{"compound": "Y8Ge5As", "space_group": "I-4", "method": "r2SCAN meta-GGA", "net spin moment [μB/atom]": 0.03}
{"compound": "BaSnSi3O9", "space_group": "P-6c2", "system": "neutral Ba vacancy, Ba-rich", "method": "r2SCAN meta-GGA", "formation energy of the unrelaxed defect [eV]": 12.32, "ΔM_tot [Bohr magnetons]": 2}
{"compound": "Sc₆ON₂", "space_group": "#12", "method": "r2SCAN meta-GGA", "density of states at the Fermi energy [per eV per atom]": 0.55}
{"compound": "KSmIn2I6", "space_group": "R3", "method": "r2SCAN+rVV10 shifted to the HSE06 gap", "refractive index n (λ → ∞)": 2.13, "optical dielectric constant": 4.54, "index of refraction at 589 nm": 2.27, "long-wavelength birefringence": 0.057, "double refraction for 589 nm light": 0.087, "V-number": 9.6}